Computed values

Within PET-MAD, harmonic, on a structure that the potential relaxed and DFT didn't, BeMgTe2 (P3) is found to have a ratio of the lowest phonon gap's upper edge to its lower (1 if there is no gap) by a learned potential of 1.18, a zero-point energy by a learned potential of 39.4 meV per atom and a vibrational entropy at 298 K by a learned potential of 131.6 J/(mol K).